sulvanite-type Cu3TaSe4 (P-43m)
functional: r2SCAN+rVV10
total spin moment: 0.00 μB per formula unit